First-principles data

* ordered LaCl1.5I1.5 (space group P-6): DD-RSH-CAM theoretical bandgap energy 4.6 eV
* C40H24N6O8Zn2 (space group P-1): r2SCAN+rVV10 volume 10 Å³/atom
* moncheite (platinum ditelluride), Sb at the Pt position, 1 in 9: r2SCAN+rVV10 electronic DOS in a window of about ±0.4 eV centered on the Fermi energy 0.368 states/eV per atom
* intermetallic YPt2Zn3 (space group Immm): r²SCAN principal EFG component Vzz at the Y site 9.56 ×10²¹ V/m², Y-site field-gradient asymmetry parameter 0.04
* Ta3V2B6 (space group Cmmm): r²SCAN L* value 76, CIELAB a* 3, CIE b* 3, C*ab 5
* ScZrTi (space group P-6m2): r²SCAN interband ε2 at 3 eV 15, interband ε2 at 5 eV 7.6
* Tl3UGe2Se6 (space group C2/m): r2SCAN+rVV10 separation of the two highest valence bands in the VBM spin channel 0.02 eV
* C10H13NO2S (space group P-1): r2SCAN+rVV10 C 2p electron count per atom (filled states) 3.0, carbon 2p band centre (filled states only, valence band top at zero) -4.09 eV, H 1s electron count per atom (filled states) 0.7, hydrogen 1s band centre (filled states only, valence band top at zero) -5.15 eV, O 2p electron count per atom (filled states) 4.8, oxygen 2p band centre (filled states only, valence band top at zero) -3.21 eV
* KAcFeH6 (potassium actinium iron hydride) (space group P3m1): PBEsol (remark: doubtful) static dielectric constant κ 15
* Na2ZnNiF6 (space group P21/c): r2SCAN+U hole effective mass along b 1.0 mₑ, m*h,a 1.2 mₑ
* RbLiCrO4 (rubidium lithium chromium oxide) (space group P63): evGW@r2SCAN theoretical direct band gap 7.506 eV
* BaPtSb (barium platinum antimonide) (space group I41md): r2SCAN+rVV10 wavelength at the reflectance minimum 430 nm, dip reflectivity R_dip 29 %
* WSn2S4Se2 (space group P3m1), on the lattice of WV2S4Se2: HSE06+D3(BJ) (remark: doubtful) theoretical bandgap energy 0.3 eV
* Ca3La4O9 (calcium lanthanum oxide) (space group R3): r²SCAN (remark: has imaginary modes) ε∞ 3.82, real part of the refractive index 1.95, refractive index anisotropy (Δn) 0.026, below-bandgap Fresnel reflectance 0.104, electronic polarisability 32.3 Å³ per formula unit, max. polar LO freq. 603 cm⁻¹
* ZnAu2I4 (zinc gold iodide) (space group I-42m): r2SCAN+rVV10 shifted to the HSE06 gap refractive index extrapolated to infinite wavelength 2.38, ε∞ 5.64, n at 589 nm 2.66, long-wavelength refractive-index anisotropy 0.029, birefringence at 589 nm 0.156, direct absorption onset at α = 1 μm⁻¹ 2.10 eV
* CaPtGa2O5 (space group Pmmm): r²SCAN volume 13 Å³/atom
* CuInSeS (space group Cc): r²SCAN hole eff. mass (12° from c) 0.55 mₑ, hole effective mass along b 1.1 mₑ, hole effective mass at 12° from the a* axis 1.5 mₑ
* intermetallic La4NiBi2 (space group I4/mmm): r2SCAN+rVV10 theoretical bandgap energy 0.0 eV
* Sc4Co2NiGa (space group R-3m): r²SCAN net spin moment 0.2 μB/atom
* kappa-alumina, Mg at the Al position, site 4a at 0.18 0.66 0.01: r2SCAN with HSE06 band edges (remark: further charges may be stable) emission bandwidth at room temperature for electron capture by a center of charge 0 0.82 eV
* intermetallic RhCo5Ni2 (space group Pmmn), (100) face, 6.0 Å film: HSE06 theoretical bandgap energy 0.0 eV
* Cs2Pd2PtSe4 (cesium palladium platinum selenide) (space group Fmmm): r²SCAN (remark: doubtful) hole effective mass mh* harmonically averaged over directions 2.797 mₑ
* SnIrTe4 (tin iridium telluride) (space group C2/m): r2SCAN+rVV10 mean Bader atomic volume of tin 21.8 Å^3, mean Bader atomic volume of iridium 20.6 Å^3, mean Bader atomic volume of tellurium 31.1 Å^3
* Ba2PdSi (barium palladium silicide) (space group Amm2): r²SCAN mean Bader atomic volume of barium 31.4 Å^3, mean Bader atomic volume of palladium 32.7 Å^3, mean Bader atomic volume of silicon 32.0 Å^3
* Ge2Nb2O7 (space group P21): HSE06 theoretical direct band gap 2.72 eV
* intermetallic Mg3IrPd2Ga3 (space group P-62m): r²SCAN modulus of rigidity 42.3 GPa, elastic modulus 112 GPa, transverse contraction ratio 0.33, mass density 7.90 g cm⁻³, modulus of hydrostatic compression 103 GPa, universal anisotropy index (5G_V/GR + KV/KR − 6) 0.62
* NaSr2MnH6 (sodium strontium manganese hydride) (space group Fm-3m): r²SCAN principal EFG component Vzz at the Na site 0.00 ×10²¹ V/m², principal EFG component Vzz at the Sr site 0.00 ×10²¹ V/m², principal EFG component Vzz at the Mn site 0.00 ×10²¹ V/m², principal EFG component Vzz at the H site 0.87 ×10²¹ V/m², H-site field-gradient asymmetry parameter 0.00, modulus of the hydrogen nuclear quadrupole coupling e²Qq/h 0.060 MHz
* K2MoO2(P2O7) (space group C2/c), at 300 K: r²SCAN frequency at 50% cumulative lattice thermal conductivity for 100 nm grains 41 cm⁻¹, frequency at 90% cumulative lattice thermal conductivity for 100 nm grains 247 cm⁻¹
* CuIn0.367Sc0.633O2 (space group R-3m), configurationally random alloy: r²SCAN ⟨dNN(In–O)⟩ 2.18 angstrom, ⟨dNN(Sc–O)⟩ 2.12 angstrom
* Ti2Ir5Mn (space group Amm2): PBEsol volume 14 Å³/atom
* RhSF (space group P3m1), interstitial Rh: r2SCAN+rVV10 with HSE06 band edges ZPL position for electron capture by a center of charge +2 1.17 eV, Franck–Condon relaxation energy on electron trapping by the +2 charge state 0.10 eV, free-to-bound emission peak (radiative electron capture, initial q = +2) 1.07 eV, emission bandwidth at room temperature for electron capture by a center of charge +2 0.17 eV
* SiO2, Ga migration by the interstitial mechanism, α-quartz, charge +3: RPA+ on r2SCAN's orbitals (remark: this method missed its lab check) [0 0 1] migration barrier 0.17 eV